Simulation summary

r²SCAN predicts that monoclinic Na₅AgCl₆ (sodium silver chloride) [C2/m] has a nearest neighbours (Ag–Cl) of 2.79 Å and a nearest neighbours (Na–Cl) of 2.79 Å.
r²SCAN predicts that DyBi2O4Br [P4/mmm] has a nearest neighbours (Bi–O) of 2.23 Å, a nearest neighbours (Dy–O) of 2.38 Å and a nearest neighbours (Bi–Br) of 3.48 Å.
r²SCAN gives rhombohedral CaMgTi₂O₆ (calcium magnesium titanium oxide) [R3] a nearest neighbours (Ti–O) of 1.86 Å, a nearest neighbours (Mg–O) of 2.07 Å and a nearest neighbours (Ca–O) of 2.26 Å.
r²SCAN predicts that orthorhombic Yb₃O₄Br [Cmcm] has a nearest neighbours (Yb–O) of 2.15 Å and a nearest neighbours (Yb–Br) of 3.13 Å.